r2SCAN meta-GGA gives Sr2P6O17 (#4) (remark: signs depend on the cell's orientation) a piezoelectric strain coefficient (d14) of -3.9 pC/N, a piezoelectric strain coefficient (d16) of -0.4 pC/N, a piezoelectric strain coefficient (d21) of 2.6 pC/N, a piezoelectric strain coefficient (d22) of 10.2 pC/N, a piezoelectric strain coefficient (d23) of -0.7 pC/N and a piezoelectric strain coefficient (d25) of -4.2 pC/N.

r2SCAN meta-GGA predicts that chalcopyrite CuGaS2 (remark: signs depend on the cell's orientation) has a piezoelectric strain coefficient (d14) of 1.4 pC/N and a piezoelectric strain coefficient (d36) of 1.6 pC/N.

r2SCAN meta-GGA gives Ca4BiAsO (I4mm) (remark: signs depend on the cell's orientation) a piezoelectric strain coefficient (d15) of -0.5 pC/N, a piezoelectric strain coefficient (d31) of -1.9 pC/N and a piezoelectric strain coefficient (d33) of 9.0 pC/N.

r2SCAN meta-GGA gives Pb3TiO5 (#4) (remark: signs depend on the cell's orientation) a piezoelectric strain coefficient (d14) of -2.1 pC/N, a piezoelectric strain coefficient (d16) of -4.8 pC/N, a piezoelectric strain coefficient (d21) of -0.2 pC/N, a piezoelectric strain coefficient (d22) of -4.7 pC/N, a piezoelectric strain coefficient (d23) of 0.6 pC/N and a piezoelectric strain coefficient (d25) of 2.6 pC/N.